Computed values

vdW-DF run on Tl3H2F in I4/mmm (remark: without LO-TO splitting) finished: highest phonon wavenumber at q = 0 (without LO–TO splitting) = 741 cm^-1
r2SCAN+rVV10 run on C15H12S4 in P21212 finished: elastic stiffness C11 = 24.7 GPa, elastic stiffness C12 = 5.6 GPa, elastic stiffness C13 = 8.7 GPa, elastic stiffness C22 = 19.2 GPa, elastic stiffness C23 = 10.9 GPa, elastic stiffness C33 = 13.4 GPa
r2SCAN+rVV10 run on α-BiNbO₄ (010) covered by orthorhombic MgGeN₂ (010) finished: interface separation energy = 1.28 J/m², d_min (film–substrate) = 1.92 Å, dipole potential step across the interface = 1.73 eV
r2SCAN+U+rVV10 run on monoclinic FeSn₂(BO₃)₂ in C2/m, monoclinic finished: avg. Bader vol. (Fe) = 10.0 Å3, avg. Bader vol. (Sn) = 22.6 Å3, avg. Bader vol. (B) = 1.5 Å3, avg. Bader vol. (O) = 13.8 Å3